| compound | symmetry | theory | remark | result |
|---|---|---|---|---|
| Ta$_3$V$_8$Au | P3m1 | DFT (PBEsol) | - | elastic constant C$_{33}$ 304.2 GPa; elastic constant C$_{44}$ 66.06 GPa; Poisson's ratio (Voigt–Reuss–Hill average) 0.340 |
| NbFeOsAl | F$\bar{4}$3m | DFT (r2SCAN) | - | aluminum 3p occupation number per atom 2.3; barycentre of the filled part of the Al 3p band referenced to the valence band edge E$_v$ -3.76 eV |
| C$_6$H$_{16}$CaN$_{14}$O$_{10}$ | P$\bar{1}$ | r²SCAN+rVV10 | - | ⟨q$_{Bader}$⟩(Ca) 1.68 e; ⟨q$_{Bader}$⟩(C) 1.33 e; ⟨q$_{Bader}$⟩(O) -1.25 e; ⟨q$_{Bader}$⟩(N) -0.52 e; ⟨q$_{Bader}$⟩(H) 0.63 e |
| Cu$_2$Mg$_9$Zn$_{14}$Te$_{24}$ | Pm | DFT (r2SCAN) | - | calculated density 4.95 g/cc; E$_{hull}$ (compound itself excluded from the hull) 37 meV per atom; cohesive energy 2.69 eV atom⁻¹ |
| BeHg3S4 | P-43m | hybrid DFT (HSE06) | - | frequency of the lowest Γ-point optical mode (negative values denote imaginary frequencies) 30.19 cm-1 |
| L21 Co$_2$FeAl (110)/tetragonal Cu$_2$S (100) | - | r²SCAN+rVV10 | this method failed a lab check: work of separation | ideal work of separation 2.08 J/m2 |
| C6O10N10F2 | P21/c | hybrid DFT (HSE06) | - | calculated smallest direct band-gap energy E$_g$,dir 3.91 eV; calculated SOC-corrected band gap 3.91 eV |
| CdZn$_2$Se$_2$Te | Cmc2$_1$ | PET-OMAD-S+D3(BJ) (machine-learned potential) | without LO-TO splitting | top zone-centre optical mode 230 cm-1 |
| BaLaCuTiO$_6$ | Pma2 | r²SCAN+U | - | calculated density 6.55 g/cc; E$_{hull}$ (compound itself excluded from the hull) 14 meV per atom |
| Ag$_3$PTe$_4$ | Pmn2$_1$ | DFT (PBEsol) | - | calculated largest gap near E$_F$ 0.259 eV; calculated energy gap between occupied and unoccupied states 0.021 eV |
| Pd$_4$Ag$_4$Au | I4/mmm | DFT (r2SCAN) | - | Pd 4d partial density of states at the Fermi level per eV per Pd atom 0.43; Ag 4d partial density of states at the Fermi level per eV per Ag atom 0.049; Au 5d partial density of states at the Fermi level per eV per Au atom 0.084 |
| Rb$_2$Mg$_2$BiAs | P4mm | r²SCAN+rVV10 | - | E_above_hull 25 meV per atom; cohesive energy 2.52 eV atom⁻¹; calculated density 4.41 g/cc; formation energy with SOC -0.691 eV atom⁻¹ |